Crystal & Symmetry & System & Theory & Result \\
\hline
PdAu8 & I4/mmm & (110) surface, 18.2 Å film & r2SCAN meta-GGA & surface formation energy 1.1 J/m2 \\
InP0.6875Sb0.3125/GaSb on GaSb(001) & - & - & HSE06 with spin–orbit coupling & ΔE$_{v}$ (InP$_{0.6875}$Sb$_{0.3125}$ relative to GaSb) -0.420 eV; calculated energy gap of GaSb 0.589 eV \\
Sc$_{4}$Ni$_{2}$ZnGa(10$\bar{1}$0) slab & R$\bar{3}$m & 5.3 Å film & DFT (PBEsol) & surface formation energy 1.6 J/m2 \\
TiWRh$_{6}$ & P$\bar{6}$m2 & - & r2SCAN meta-GGA & Ti 3d PDOS per atom integrated over occupied states 2.8; DOS-weighted average of E − E$_{F}$ over occupied Ti 3d states -2.32 eV; W 5d PDOS per atom integrated over occupied states 4.7; DOS-weighted average of E − E$_{F}$ over occupied W 5d states -3.31 eV; Rh 4d PDOS per atom integrated over occupied states 8.2; DOS-weighted average of E − E$_{F}$ over occupied Rh 4d states -3.15 eV \\